| Crystal | Symmetry | Case | Method | Remark | Result |
|---|---|---|---|---|---|
| NaCuC2 | P4/mmm | - | PET-MAD-S 1.6 (machine-learned potential) | - | minimum optical phonon frequency ω_min at the Γ point (imaginary modes negative) 83.50 cm^-1 |
| α-Al2O3 | No. 167 | substitutional Ca impurity at the Al site adjacent to an Al vacancy defect | HSE | Ca_Al–v_Al(+2) can rearrange into a lower defect; the host may rearrange around Ca_Al–v_Al(+2); Ca_Al–v_Al can rearrange into a lower defect; another spin is within 0.1 eV | spin magnetic moment in the +2 charge state 2 Bohr magnetons |
| CsIO3 | No. 160 | - | r²SCAN | - | root-mean-square displacement of Cs along one axis at 298 K 0.138 angstrom; root-mean-square displacement of I along one axis at 298 K 0.109 angstrom; root-mean-square displacement of O along one axis at 298 K 0.154 angstrom |
| InSbSe | No. 8 | Se vacancy defect, Wyckoff position 2a (0.89, 0, 0.22) | HSE | further charges may be stable | (0/1-) charge transition level above the VBM 1.51 eV; (0/1-) charge transition level below the CBM 0.00 eV |
| Ti6O2N | No. 162 | - | r²SCAN | - | mean Bader effective charge QB of Ti 0.83 e; mean Bader effective charge QB of O -1.50 e; mean Bader effective charge QB of N -1.98 e |
| Zn2NiCuSi | No. 10 | - | MACE-MPA-0 (machine-learned potential) | - | bulk modulus B 120 GPa |
| Mn2SrBa2O8 | No. 166 | +0.75% isotropic strain within the (0001) plane | MACE-MPA-0 (machine-learned potential) | - | minimum optical phonon frequency ω_min at the Γ point (imaginary modes negative) -83.03 cm^-1 |
| IrFeTlO6 | No. 149 | - | HSE | - | calculated minimum direct band gap 1.10 eV |